DFT results

[DFT-r2SCAN] InY5Ge2 (I4/mcm): nearest neighbours (Y–Ge) = 2.90 Å, nearest neighbours (Y–In) = 3.33 Å
[r2SCAN+U] OsNiLa2O6 (R-3): nearest neighbours (Os–O) = 2.01 Å, nearest neighbours (Ni–O) = 2.06 Å, nearest neighbours (La–O) = 2.39 Å
[DFT-r2SCAN] Mg6Pt5Ag (P2/m): nearest neighbours (Mg–Pt) = 2.71 Å, nearest neighbours (Mg–Ag) = 2.78 Å
[r2SCAN+rVV10] Ga2BaTe2S2 (Cccm): nearest neighbours (Ga–S) = 2.29 Å, nearest neighbours (Ga–Te) = 2.62 Å, nearest neighbours (Ba–S) = 3.43 Å
[r2SCAN+rVV10] In(IO3)2(OH)·H2O (P-1): nearest neighbours (H–O) = 0.97 Å, nearest neighbours (I–O) = 1.80 Å, nearest neighbours (In–O) = 2.11 Å
[DFT-r2SCAN] InSc6As2Se3 (C2/m): nearest neighbours (Sc–As) = 2.69 Å, nearest neighbours (Sc–Se) = 2.70 Å, nearest neighbours (Sc–In) = 2.83 Å
[DFT-r2SCAN] Mn9Mo2Zr (Cm): nearest neighbours (Mn–Mn) = 2.38 Å, nearest neighbours (Mo–Mn) = 2.68 Å, nearest neighbours (Zr–Mn) = 2.82 Å
[r2SCAN+U] CoNa2GeO4 (Pmn21): nearest neighbours (Ge–O) = 1.75 Å, nearest neighbours (Co–O) = 1.95 Å, nearest neighbours (Na–O) = 2.23 Å
[r2SCAN+rVV10] Laves phase Bi2Cs (Fd-3m): nearest neighbours (Bi–Bi) = 3.43 Å, nearest neighbours (Cs–Bi) = 4.02 Å
[DFT-r2SCAN] InAg2Ba5 (I4/mcm): nearest neighbours (Ag–Ag) = 2.91 Å, nearest neighbours (Ba–Ag) = 3.53 Å, nearest neighbours (Ba–In) = 3.79 Å
[r2SCAN+U] Na2Ni(SeO4)2·2H2O (P-1): nearest neighbours (H–O) = 0.98 Å, nearest neighbours (Se–O) = 1.62 Å, nearest neighbours (Ni–O) = 2.01 Å, nearest neighbours (Na–O) = 2.35 Å
[DFT-r2SCAN] Pt2MgBaSi2 (P-3m1): nearest neighbours (Pt–Si) = 2.47 Å, nearest neighbours (Mg–Pt) = 2.79 Å, nearest neighbours (Ba–Si) = 3.51 Å
[DFT-r2SCAN] Tl2AgIn3F12 (R-3m): nearest neighbours (In–F) = 2.03 Å, nearest neighbours (Tl–F) = 2.60 Å, nearest neighbours (Ag–F) = 2.64 Å
[DFT-r2SCAN] Co4MgAs2 (P42/mnm): nearest neighbours (Co–As) = 2.34 Å, nearest neighbours (Mg–As) = 2.79 Å
[DFT-r2SCAN] SrPdPuSe3 (Cmcm): nearest neighbours (Pd–Se) = 2.54 Å, nearest neighbours (Pu–Se) = 2.87 Å, nearest neighbours (Sr–Se) = 3.10 Å
[DFT-r2SCAN] Hf3Pd2Al7 (R-3m): nearest neighbours (Pd–Al) = 2.56 Å, nearest neighbours (Al–Al) = 2.58 Å, nearest neighbours (Hf–Al) = 3.03 Å, nearest neighbours (Hf–Pd) = 3.03 Å
[r2SCAN+rVV10] AlCuCOCl4 (P-1): nearest neighbours (C–O) = 1.13 Å, nearest neighbours (Cu–C) = 1.80 Å, nearest neighbours (Al–Cl) = 2.10 Å
[DFT-r2SCAN] Hf2Ir2Sn (P4/mbm): nearest neighbours (Hf–Ir) = 2.75 Å, nearest neighbours (Ir–Sn) = 3.01 Å
[DFT-r2SCAN] C15 TiCo2 (Fd-3m): nearest neighbours (Co–Co) = 2.36 Å, nearest neighbours (Ti–Co) = 2.77 Å
[DFT-r2SCAN] Sc4Mn3Al16 (P4/mmm): nearest neighbours (Mn–Al) = 2.35 Å, nearest neighbours (Al–Al) = 2.62 Å, nearest neighbours (Sc–Al) = 2.94 Å
[DFT-r2SCAN] InBiLi4O6 (C2): nearest neighbours (Bi–O) = 2.10 Å, nearest neighbours (Li–O) = 2.13 Å, nearest neighbours (In–O) = 2.17 Å
[r2SCAN+rVV10] NaEu(C2O4)(SO3)·3H2O (P-1): nearest neighbours (H–O) = 0.97 Å, nearest neighbours (C–O) = 1.25 Å, nearest neighbours (S–O) = 1.52 Å, nearest neighbours (Na–O) = 2.31 Å, nearest neighbours (Eu–O) = 2.36 Å
[DFT-r2SCAN] Pt2Ge (I4/mmm): nearest neighbours (Pt–Ge) = 2.54 Å
[DFT-r2SCAN] SnGaZr (Cmcm): nearest neighbours (Ga–Ga) = 2.57 Å, nearest neighbours (Sn–Sn) = 2.88 Å, nearest neighbours (Zr–Ga) = 2.94 Å